DFT-PBE gives Sn₃GeSi₂ (space group P3m1) a conventional cell volume (Z = 1) of 171.0 Å³ and a volume per atom of 28.51 Å³.
r2SCAN+D3(BJ) gives AlIr₂TaCa (space group I4̄m2) a volume of the unit cell of 189.9 Å³ and a number of atoms in the cell of 10.
DFT-PBEsol gives Bi₂BaLi₄ (space group R3̄m) a cell volume (hexagonal axes) of 529.6 Å³ and a number of atoms in the cell of 21.
DFT-r2SCAN predicts that ZrNH (space group F4̄3m) has a volume of the conventional unit cell (Z = 4) of 125.5 Å³.
DFT-r2SCAN gives GaMn₄Zr₅ (space group Pmmm) a unit cell volume of 188.0 Å³, a number of formula units Z of 1 and a volume per atom of 18.80 Å³.
DFT-r2SCAN gives Pt₂Pa₃P₃ (space group R3m) a volume of the conventional unit cell (hexagonal axes, 24 atoms) of 477.4 Å³.
DFT-PBE predicts that NiCaSi₂ (space group Cmcm) has a volume of the conventional unit cell of 273.8 Å³ and a number of atoms in the cell of 16.
SevenNet-0 (machine-learned potential) predicts that PdNa₂O₂ (space group R3̄m) (remark: doubtful: it relaxed to a cell whose proportions differ from the given one's by over 8%) has a volume of the unit cell (hexagonal axes, Z = 3) of 285.2 Å³.